Computed values

Calculations on orthorhombic lanthanum manganese nitride (La₂MnN₄) [Pnma] (double counting: fixed, bands: r2scan, kelvin: 600) with r2SCAN+DMFT at 600 K with a fixed double counting, paramagnetic yield a paramagnet's gap by DMFT of 0.0 eV, a paramagnet's largest lasting local moment along one axis by DMFT of 0.59 μB and a largest instantaneous local moment along one axis by DMFT of 1.86 μB.